First-principles data

Q: What does DFT-PBEsol give for IrFe₅ (space group No. 65) (at p = 5 GPa)?
A: The d_max from Ir to its first coordination shell is 2.484 Å and the volume change is -2.270 %.